Calculated properties

compound & space group & theory & result \\
\hline
Au3GaSn & P21/m & r²SCAN & unit cell volume 202.6 Å³; number of formula units Z 2 \\
In3Te4I & C2, monoclinic & r²SCAN+rVV10 & unit cell volume (Z = 2) 598.1 Å³ \\
Cu3Ge2Nb2O12 & Pn-3, cubic & r²SCAN+U & unit cell volume 395.6 Å³; number of formula units Z 2; volume per atom 10.41 Å³ \\
TlNi(CO3)2 & R-3, rhombohedral & r²SCAN+U & unit cell volume (hexagonal axes) 337.2 Å³; number of formula units Z 3 \\
zincblende SnC & - & GGA-PBE & unit cell volume 135.0 Å³; number of formula units Z 4; volume per atom 16.88 Å³ \\
LaBe2Si2 (lanthanum beryllium silicide) & I4/mmm, tetragonal & GGA-PBE & unit cell volume 160.2 Å³; number of atoms in the cell 10 \\
LaBi5O9 (lanthanum bismuth oxide) & Cm, monoclinic & r²SCAN+rVV10 & unit cell volume 495.9 Å³; number of atoms in the cell 30; volume per atom 16.53 Å³ \\
C6H7NSe3 & P21/m, monoclinic & rVV10 & unit cell volume (34 atoms) 437.5 Å³ \\
BaHOBr & P63mc & r²SCAN & unit cell volume (8 atoms) 190.4 Å³ \\
intermetallic ScAu2AgGa2 & P-3m1, trigonal & r²SCAN+D3(BJ)+SOC & unit cell volume 103.3 Å³; number of formula units Z 1 \\
AcOSe & Cmce & r²SCAN & unit cell volume 553.9 Å³; number of formula units Z 8 \\
Sb4SeS3I4 & Pm & GGA-PBEsol & unit cell volume 389.7 Å³; number of formula units Z 1 \\
LaCuTe2 (lanthanum copper telluride) & Pmma, orthorhombic & MACE-MPA-0 (machine-learned potential) & unit cell volume 267.0 Å³; number of atoms in the cell 8; volume per atom 33.37 Å³ \\
ZrW2MoN4 (zirconium tungsten molybdenum nitride) & P3m1, trigonal & PET-OMat-S (machine-learned potential) & unit cell volume 85.15 Å³; number of atoms in the cell 8; volume per atom 10.64 Å³ \\
In2GaPBi2 & I-4m2, tetragonal & PET-OMAD-S (machine-learned potential) & unit cell volume (Z = 2) 375.3 Å³ \\
alpha-SnSe & Pnma & r²SCAN+rVV10 & unit cell volume 218.2 Å³; number of atoms in the cell 8; volume per atom 27.28 Å³ \\